We ran r2SCAN+rVV10 on amorphous BNH (atomic ratio B:N:H = 59:14:27, 2.428 g/cm3) (remark: a learned potential made the glass; the glass is under strong stress; the alloy has partly unmixed) and found that its vibrational entropy S_vib at room temperature is 0.629 k_B per atom and its ZPVE is 183 meV per atom.